Computed values

Q: What does r²SCAN give for ScPd2Ga on top of BAs(110)?
A: The interface energy per unit area is 0.95 J/m².

Q: What does r²SCAN give for α-FeSi2 on top of Ga2AsP(001)?
A: The interface energy per unit area is 1.82 J/m².

Task: estimate the r²SCAN result for ScAs on top of diamond(001).
Answer: interface energy per unit area 4.68 J/m²

Task: estimate the r²SCAN result for LuSi on top of Si(001), with Ga segregated at the interface.
Answer: interface energy per unit area 1.06 J/m²

Q: What does r²SCAN give for Na on top of ZnO(0001)?
A: The interface energy per unit area is -0.54 J/m².

Task: estimate the r²SCAN result for Ni2Ga3 on top of 4H-SiC(0001).
Answer: interface energy per unit area 2.09 J/m²

Q: What does r²SCAN give for Au on top of CdSe(0001)?
A: The interface energy per unit area is 0.60 J/m².

Task: estimate the r²SCAN result for ErAs on top of Ge(001).
Answer: interface energy per unit area 0.58 J/m²

Task: estimate the r²SCAN result for Rh2Si on AlSb(110).
Answer: interface energy per unit area 0.51 J/m²

Task: estimate the r²SCAN result for AuSn on top of Ge(001).
Answer: interface energy per unit area 0.72 J/m²

Q: What does r²SCAN give for Pt3In on top of CdTe(001)?
A: The interface energy per unit area is 0.56 J/m².

Q: What does r²SCAN give for Re on Cd2SeTe(110)?
A: The interface energy per unit area is 1.55 J/m².

Q: What does r²SCAN give for PdGe on top of InAlAs2(001)?
A: The interface energy per unit area is 0.79 J/m².

Q: What does r²SCAN give for TaIr3 on c-BN(001)?
A: The interface energy per unit area is 4.47 J/m².

Task: estimate the r²SCAN result for NiAl on top of ZnO(0001).
Answer: interface energy per unit area -1.33 J/m²

Q: What does r²SCAN give for Hf2Si on top of Si(001), with P segregated at the interface?
A: The interface energy per unit area is 0.94 J/m².

Q: What does r²SCAN give for Ni2In on top of GaSb(001)?
A: The interface energy per unit area is 0.36 J/m².

Q: What does r²SCAN give for VPt2 on top of β-Ga2O3(100)?
A: The interface energy per unit area is 1.37 J/m².

Q: What does r²SCAN give for YSi on top of Si(110), with S segregated at the interface?
A: The interface energy per unit area is 0.39 J/m².

Task: estimate the r²SCAN result for CaMg2 on top of ZnO(10-10).
Answer: interface energy per unit area -6.80 J/m²

Q: What does r²SCAN give for Nb3Pb on top of AlGaN2(0001)?
A: The interface energy per unit area is 0.71 J/m².

Task: estimate the r²SCAN result for NiB on Ge(110).
Answer: interface energy per unit area 0.66 J/m²

Q: What does r²SCAN give for PdSb2 on top of c-BN(110)?
A: The interface energy per unit area is 3.66 J/m².

Q: What does r²SCAN give for NiSi on Si(001), with segregated Sr?
A: The interface energy per unit area is 1.13 J/m².